We ran r2SCAN meta-GGA on YAu<sub>6</sub>In (Pmm2) and found that its elastic constant (C11) is 139 GPa, its elastic constant (C12) is 93.9 GPa, its elastic constant (C13) is 100 GPa, its elastic constant (C22) is 149 GPa, its elastic constant (C23) is 115 GPa and its elastic constant (C33) is 171 GPa.

We ran r²SCAN+U on LaZnFeSnO<sub>6</sub> (Pc) and found that its elastic constant (C44) is 59.3 GPa, its elastic constant (C55) is 79.5 GPa, its elastic constant (C66) is 60.8 GPa, its elastic constant (C15) is -5.2 GPa, its elastic constant (C25) is -4.5 GPa and its elastic constant (C35) is 6.2 GPa.

When TiRhSi (P-62m) is calculated with r2SCAN meta-GGA, the elastic constant (C11) is 340 GPa, the elastic constant (C12) is 141 GPa, the elastic constant (C13) is 151 GPa, the elastic constant (C33) is 288 GPa and the elastic constant (C44) is 112 GPa.

We ran r²SCAN+rVV10 on C<sub>13</sub>H<sub>10</sub>Br<sub>2</sub>FNO (P-1) and found that its elastic constant (C11) is 19.5 GPa, its elastic constant (C12) is 10.5 GPa, its elastic constant (C13) is 8.2 GPa, its elastic constant (C22) is 17.0 GPa, its elastic constant (C23) is 8.9 GPa and its elastic constant (C33) is 18.6 GPa.

When YCuSe2 (P3m1) is calculated with r2SCAN meta-GGA, the elastic constant (C11) is 122 GPa, the elastic constant (C12) is 43.4 GPa, the elastic constant (C13) is 40.3 GPa, the elastic constant (C33) is 119 GPa, the elastic constant (C44) is 23.1 GPa and the elastic constant (C14) is 7.9 GPa.

When C<sub>40</sub>H<sub>24</sub>N<sub>2</sub>Ni<sub>2</sub>O<sub>10</sub> (P-1) is calculated with r²SCAN+rVV10, the elastic constant (C11) is 23.3 GPa, the elastic constant (C12) is 12.2 GPa, the elastic constant (C13) is 20.9 GPa, the elastic constant (C22) is 11.8 GPa, the elastic constant (C23) is 10.8 GPa and the elastic constant (C33) is 52.3 GPa.

When MgMn<sub>4</sub>Si<sub>8</sub>O<sub>22</sub> (P1) is calculated with r²SCAN+U, the elastic constant (C11) is 185 GPa, the elastic constant (C12) is 49.8 GPa, the elastic constant (C13) is 38.1 GPa, the elastic constant (C22) is 121 GPa, the elastic constant (C23) is 32.8 GPa and the elastic constant (C33) is 167 GPa.

We ran r²SCAN+U on ZnV<sub>3</sub>O<sub>8</sub> (Iba2) and found that its elastic constant (C44) is 45.3 GPa, its elastic constant (C55) is 49.5 GPa and its elastic constant (C66) is 40.5 GPa.

We ran r2SCAN meta-GGA on Pd<sub>3</sub>B (Pnma) and found that its elastic constant (C11) is 316 GPa, its elastic constant (C12) is 123 GPa, its elastic constant (C13) is 169 GPa, its elastic constant (C22) is 247 GPa, its elastic constant (C23) is 159 GPa and its elastic constant (C33) is 274 GPa.

When Ni<sub>3</sub>RhAs<sub>8</sub> (P2/m) is calculated with r2SCAN meta-GGA, the elastic constant (C11) is 193 GPa, the elastic constant (C12) is 127 GPa, the elastic constant (C13) is 65.8 GPa, the elastic constant (C22) is 182 GPa, the elastic constant (C23) is 57.1 GPa and the elastic constant (C33) is 293 GPa.

When Bi<sub>2</sub>MnRhO<sub>8</sub> (Cmmm) is calculated with r2SCAN meta-GGA, the elastic constant (C44) is 68.2 GPa and the elastic constant (C55) is 87.3 GPa.

When CaIrGe<sub>2</sub> (Cmcm) is calculated with r2SCAN meta-GGA, the elastic constant (C44) is 33.5 GPa and the elastic constant (C55) is 23.2 GPa.

We ran r2SCAN meta-GGA on LiYb<sub>2</sub>Cl<sub>5</sub> (C2/c) and found that its elastic constant (C44) is 22.7 GPa, its elastic constant (C55) is 24.0 GPa, its elastic constant (C66) is 14.4 GPa, its elastic constant (C15) is -0.1 GPa, its elastic constant (C25) is -6.8 GPa and its elastic constant (C35) is -1.9 GPa.

We ran r²SCAN+U on SrZnV(PO<sub>4</sub>)<sub>2</sub> (P-1) and found that its elastic constant (C24) is -12.3 GPa, its elastic constant (C25) is 5.6 GPa, its elastic constant (C26) is 11.6 GPa, its elastic constant (C34) is -0.4 GPa, its elastic constant (C35) is 3.8 GPa and its elastic constant (C36) is 5.0 GPa.

When V<sub>4</sub>AlC<sub>2</sub>As (P-6m2) is calculated with r2SCAN meta-GGA, the elastic constant (C11) is 347 GPa, the elastic constant (C12) is 95.4 GPa, the elastic constant (C13) is 130 GPa, the elastic constant (C33) is 340 GPa and the elastic constant (C44) is 169 GPa.

When La<sub>4</sub>Cu<sub>6</sub>MnS<sub>10</sub> (P-1) is calculated with r2SCAN meta-GGA, the elastic constant (C24) is 0.3 GPa, the elastic constant (C25) is -3.9 GPa, the elastic constant (C26) is -1.0 GPa, the elastic constant (C34) is 3.8 GPa, the elastic constant (C35) is 4.3 GPa and the elastic constant (C36) is -6.3 GPa.

We ran r2SCAN meta-GGA on AuBa<sub>2</sub>Sn<sub>2</sub>Zn (P-6m2) and found that its elastic constant (C11) is 87.4 GPa, its elastic constant (C12) is 41.4 GPa, its elastic constant (C13) is 21.4 GPa, its elastic constant (C33) is 57.7 GPa and its elastic constant (C44) is 23.1 GPa.

We ran r²SCAN+rVV10 on AgInAl4Se8 (C2) and found that its elastic constant (C11) is 69.9 GPa, its elastic constant (C12) is 35.7 GPa, its elastic constant (C13) is 16.7 GPa, its elastic constant (C22) is 56.8 GPa, its elastic constant (C23) is 34.6 GPa and its elastic constant (C33) is 69.7 GPa.

When FeRh4Zn2Ga (P4/mmm) is calculated with r2SCAN meta-GGA, the elastic constant (C11) is 347 GPa, the elastic constant (C12) is 114 GPa, the elastic constant (C13) is 163 GPa, the elastic constant (C33) is 300 GPa, the elastic constant (C44) is 114 GPa and the elastic constant (C66) is 69.5 GPa.

We ran r2SCAN meta-GGA on LaGaOSe2 (Pca21) and found that its elastic constant (C44) is 32.8 GPa, its elastic constant (C55) is 31.1 GPa and its elastic constant (C66) is 32.6 GPa.

When Fe<sub>6</sub>Ni<sub>5</sub>Ga (Immm) is calculated with r2SCAN meta-GGA, the elastic constant (C11) is 244 GPa, the elastic constant (C12) is 133 GPa, the elastic constant (C13) is 187 GPa, the elastic constant (C22) is 270 GPa, the elastic constant (C23) is 149 GPa and the elastic constant (C33) is 230 GPa.

We ran r2SCAN meta-GGA on CaPtIn<sub>6</sub> (P4/mmm) and found that its elastic constant (C11) is 87.7 GPa, its elastic constant (C12) is 37.1 GPa, its elastic constant (C13) is 49.1 GPa, its elastic constant (C33) is 89.9 GPa, its elastic constant (C44) is 21.6 GPa and its elastic constant (C66) is 22.0 GPa.

When CrNiP (Pnma) is calculated with r2SCAN meta-GGA, the elastic constant (C44) is 112 GPa, the elastic constant (C55) is 97.8 GPa and the elastic constant (C66) is 105 GPa.

We ran r2SCAN meta-GGA on Sc<sub>2</sub>MgSi<sub>2</sub> (P4/mbm) and found that its elastic constant (C11) is 170 GPa, its elastic constant (C12) is 48.5 GPa, its elastic constant (C13) is 58.5 GPa, its elastic constant (C33) is 145 GPa, its elastic constant (C44) is 88.8 GPa and its elastic constant (C66) is 84.2 GPa.

We ran r²SCAN+rVV10 on C<sub>10</sub>H<sub>15</sub>N<sub>3</sub>O<sub>2</sub> (P2/c) and found that its elastic constant (C46) is 1.0 GPa.

When La<sub>3</sub>Fe<sub>7</sub>Ga<sub>2</sub> (R-3m) is calculated with r2SCAN meta-GGA, the elastic constant (C11) is 134 GPa, the elastic constant (C12) is 52.3 GPa, the elastic constant (C13) is 54.8 GPa, the elastic constant (C33) is 160 GPa, the elastic constant (C44) is 38.1 GPa and the elastic constant (C14) is 12.9 GPa.

We ran r2SCAN meta-GGA on Ca<sub>3</sub>Tl (Fm-3m) and found that its elastic constant (C11) is 31.6 GPa, its elastic constant (C12) is 20.1 GPa and its elastic constant (C44) is 21.9 GPa.

We ran r²SCAN+rVV10 on ZrTe<sub>3</sub> (P2<sub>1</sub>/m) and found that its elastic constant (C44) is 18.7 GPa, its elastic constant (C55) is 7.6 GPa, its elastic constant (C66) is 14.1 GPa, its elastic constant (C15) is -2.8 GPa, its elastic constant (C25) is 0.2 GPa and its elastic constant (C35) is 0.2 GPa.

When BaCaRh<sub>2</sub>Ge<sub>2</sub> (P4mm) is calculated with r²SCAN+rVV10, the elastic constant (C11) is 128 GPa, the elastic constant (C12) is 46.5 GPa, the elastic constant (C13) is 24.9 GPa, the elastic constant (C33) is 26.2 GPa, the elastic constant (C44) is 23.9 GPa and the elastic constant (C66) is 70.2 GPa.

When InAl<sub>2</sub>SnS<sub>6</sub> (C2/c) is calculated with r2SCAN meta-GGA, the elastic constant (C11) is 105 GPa, the elastic constant (C12) is 42.6 GPa, the elastic constant (C13) is 44.7 GPa, the elastic constant (C22) is 90.9 GPa, the elastic constant (C23) is 52.9 GPa and the elastic constant (C33) is 107 GPa.

We ran r²SCAN+U on La5Ti4O15 (P21/c) and found that its elastic constant (C11) is 272 GPa, its elastic constant (C12) is 132 GPa, its elastic constant (C13) is 101 GPa, its elastic constant (C22) is 294 GPa, its elastic constant (C23) is 99.2 GPa and its elastic constant (C33) is 232 GPa.

We ran r2SCAN meta-GGA on Ca<sub>3</sub>InAs<sub>2</sub>N (Immm) and found that its elastic constant (C11) is 126 GPa, its elastic constant (C12) is 31.4 GPa, its elastic constant (C13) is 39.0 GPa, its elastic constant (C22) is 152 GPa, its elastic constant (C23) is 20.0 GPa and its elastic constant (C33) is 133 GPa.